formula; space group; system; functional; remark; result
ordered Mg0.5Zn0.5Se; #115; n-type carriers; r²SCAN + spin-orbit coupling; -; "S (900 K, doping 1e+18 cm⁻³) -417 μV K⁻¹; S (900 K, doping 1e+19 cm⁻³) -226 μV K⁻¹; S (900 K, doping 1e+20 cm⁻³) -82 μV K⁻¹"
ZnAgPS4; #33; free holes; HSE06 + spin-orbit coupling; -; "S (900 K, doping 1e+18 cm⁻³) 731 μV K⁻¹; S (900 K, doping 1e+19 cm⁻³) 533 μV K⁻¹; S (900 K, doping 1e+20 cm⁻³) 338 μV K⁻¹; S (900 K, doping 1e+21 cm⁻³) 160 μV K⁻¹"
InTaO3; C2/m; electrons; HSE06 + spin-orbit coupling; -; "S (900 K, doping 1e+18 cm⁻³) -655 μV K⁻¹; S (900 K, doping 1e+19 cm⁻³) -457 μV K⁻¹; S (900 K, doping 1e+20 cm⁻³) -266 μV K⁻¹; S (900 K, doping 1e+21 cm⁻³) -107 μV K⁻¹"
lanthanum oxide bromide; #129; free holes; r²SCAN + spin-orbit coupling; -; "S (900 K, doping 1e+18 cm⁻³) 779 μV K⁻¹; S (900 K, doping 1e+19 cm⁻³) 581 μV K⁻¹; S (900 K, doping 1e+20 cm⁻³) 384 μV K⁻¹; S (900 K, doping 1e+21 cm⁻³) 197 μV K⁻¹"
Cu2ScInO4; P-3m1; electrons; HSE06 + spin-orbit coupling; -; "S (900 K, doping 1e+18 cm⁻³) -561 μV K⁻¹; S (900 K, doping 1e+19 cm⁻³) -364 μV K⁻¹; S (900 K, doping 1e+20 cm⁻³) -175 μV K⁻¹"
rhombohedral BiI3; R-3; electrons; HSE06 + spin-orbit coupling; -; "S (900 K, doping 1e+18 cm⁻³) -648 μV K⁻¹; S (900 K, doping 1e+19 cm⁻³) -450 μV K⁻¹; S (900 K, doping 1e+20 cm⁻³) -254 μV K⁻¹; S (900 K, doping 1e+21 cm⁻³) -73 μV K⁻¹"
MgHg2Cd2Te5; I-4m2; electrons; r²SCAN + spin-orbit coupling; The undoped crystal's own electrons and holes change the coefficient by 10 μV/K or more up to 10¹⁸ per cm³ at 900 K, and the second set's often at heavier doping and lower temperature too. Those values hang on the gap, and on giving electrons and holes the same relaxation time. r2SCAN usually makes a gap too narrow. HSE06 gives these bands a gap of 0.77 eV; "S (900 K, doping 1e+18 cm⁻³) -240 μV K⁻¹; S (900 K, doping 1e+19 cm⁻³) -152 μV K⁻¹; S (900 K, doping 1e+20 cm⁻³) -57 μV K⁻¹"
Ag2S; Cmcm; holes; HSE06 + spin-orbit coupling; -; "S (900 K, doping 1e+18 cm⁻³) 771 μV K⁻¹; S (900 K, doping 1e+19 cm⁻³) 573 μV K⁻¹; S (900 K, doping 1e+20 cm⁻³) 376 μV K⁻¹; S (900 K, doping 1e+21 cm⁻³) 187 μV K⁻¹"